Computed values

| formula | symmetry | case | theory | remark | result | experimental value |
|---|---|---|---|---|---|---|
| KH(100) [Fm-3m] covered by TmMg(100) [Pm-3m] | - | - | r2SCAN+rVV10 | this method failed a lab check: work of separation | work of separation W_sep 0.53 J/m^2 | - |
| Hg2P4SiSn | I-4, No. 82 | at 300 K | DFT-r2SCAN | - | cubic-to-harmonic force ratio in percent at classical thermal displacements 18; four-phonon percentage of the total scattering rate of heat-carrying phonons 25; off-diagonal contribution to lattice thermal conductivity in percent 3 | - |
| CdIMg2O6 | R3, No. 146 | - | r2SCAN shifted to the HSE06 gap | - | ordinary refractive index at 589 nm 2.14; RI at 589 nm (along c) 1.79 | - |
| GeS3Si | P21/c, No. 14 | - | r2SCAN+rVV10 shifted to the HSE06 gap | - | static refractive index n(0) 2.48; electronic contribution to the dielectric constant 6.15; optical constant n at 589 nm 2.63; birefringence Δn at long wavelengths 0.151; Δn at 589 nm 0.208; Abbe value 13 | - |
| Ba2MnSe6Ti | P-3m1, No. 164 | +0.75% biaxial strain in the (0001) plane | PBEsol+DMFT | not the ground state | largest persistent d-electron local moment in the paramagnet 3.153 Bohr magnetons; largest instantaneous d-shell magnetic moment 3.389 Bohr magnetons | - |
| BLaNi | Cmce, No. 64 | - | DFT-r2SCAN | - | ΔH_f -0.41 eV per atom | - |
| MnSc3Si3 | C2/m, No. 12 | - | DFT-r2SCAN | - | shear modulus 74.3 GPa; modulus of elasticity 179 GPa; Poisson ratio 0.21; density 3.73 g/cm^3; B 102 GPa; A^U 0.15 | - |
| Cl4NbO2W | Cm, No. 8 | - | optB86b-vdW | - | net magnetization 0.00 Bohr magnetons per atom | - |
| junction between In0.75Ga0.25As0.25P0.75 and InP, pseudomorphic on InP(001) | - | - | HSE06 + SOC | - | conduction band offset (InP relative to In0.75Ga0.25As0.25P0.75) 0.072 eV; valence band offset (In0.75Ga0.25As0.25P0.75 relative to InP) 0.174 eV; theoretical bandgap of In0.75Ga0.25As0.25P0.75 1.138 eV; theoretical bandgap of InP 1.384 eV | - |
| Cu9EuMg2 | P63/mmc, No. 194 | - | DFT-r2SCAN | - | ρλ along the worst axis 23.8 ×10⁻¹⁶ Ω m² | - |
| CGa3Ta2Zr3 | P63/mcm, No. 193 | - | DFT-r2SCAN | - | shear modulus 105 GPa; modulus of elasticity 258 GPa | - |
| YbAgGe | P-62m | - | DFT-r2SCAN | - | CIE L* 72; CIELAB chroma C* 2 | - |
| RhAgP2O8 | C2/m | +2% biaxial strain in the (001) plane | MS-PBEl | - | electronic density of states near the Fermi level (within about 0.4 eV) 0.439 states/eV per atom; spin polarization P close to the Fermi level -16.36 %; highest spin moment of any atom 0.357 Bohr magnetons | - |
| AlGaO3 | Pna21, No. 33 | at 600 K | DFT-r2SCAN | - | phonon frequency at which cumulative κ_lat reaches 50% of the total 82 cm-1; phonon frequency at which cumulative κ_lat reaches 90% of the total 463 cm-1 | - |
| FeTi4 | I4/m, No. 87 | +1.6% biaxial strain in the (001) plane | DFT-PBEsol | - | lowest zone-center optical phonon frequency (negative if imaginary) 93.03 cm-1 | - |
| zinc-blende ZnSe | F-43m, No. 216 | +3.6% shear strain between [110] and [001] | PBEsol on HSE06 bands + SOC | - | electron mobility averaged over all directions at 300 K 741.1 cm2/V·s; μ_p at 300 K (isotropic average) 96.36 cm2/V·s | unstrained ZnSe (F-43m): electron mobility 540 cm²/(V s) (300 K, drift mobility, purest material), hole mobility 28 cm²/(V s) (298 K) |
| Ba3PuSe7 | Imm2, No. 44 | - | r2SCAN+rVV10 | - | density-of-states mass of conduction electrons 9.5 m_e; CB effective density of states at 300 K 7.4e+20 cm⁻³; spacing of the two lowest conduction bands in the spin channel of the CBM 0.02 eV; spin splitting between the conduction band edges 0.47 eV; hole mass 1.2 m_e; effective hole mass for density of states calculations 0.88 m_e | - |
| F6MgO2V2 | P1, No. 1 | - | DFT-HSE06 | - | maximum magnitude of the atomic-sphere moment μ(V) 0.76 Bohr magnetons; maximum magnitude of the atomic-sphere moment μ(O) 0.10 Bohr magnetons | - |
| La2NO | P-3m1, No. 164 | - | DFT-r2SCAN | - | average Bader volume of La 20.8 Å^3; average Bader volume of O 13.9 Å^3; average Bader volume of N 15.0 Å^3 | - |
| Pt3P2 | C2/c | - | DFT-HSE06 | - | theoretical bandgap 0.00 eV | - |
| Ga4Mg3Pd4 | Immm, No. 71 | - | DFT-r2SCAN | - | reflectivity (450 nm) 62 %; reflectivity (550 nm) 73 %; reflectivity (633 nm) 74 %; reflectivity (650 nm) 74 % | - |
| F5RhZn | C2/c, No. 15 | Al on the Zn site | r2SCAN with HSE06 band edges | further charges may be stable | unpaired-spin count for q = +1 0.00; unpaired-spin count for q = 0 1 | - |
| Cl6CuMnTl | C2, No. 5 | - | r2SCAN+U+rVV10 | - | first-neighbor distance r(Cu–Cl) 2.27 Å; first-neighbor distance r(Mn–Cl) 2.29 Å; first-neighbor distance r(Tl–Cl) 3.07 Å | - |
| NdSnZn | P63/mmc, No. 194 | - | DFT-r2SCAN | - | Nd 5d orbital occupancy per atom 2.4; occupied Nd 5d band centre relative to E_F -2.25 eV; Zn 3d orbital occupancy per atom 9.9; occupied Zn 3d band centre relative to E_F -7.70 eV; Sn 5s orbital occupancy per atom 1.4; occupied Sn 5s band centre relative to E_F -7.79 eV | - |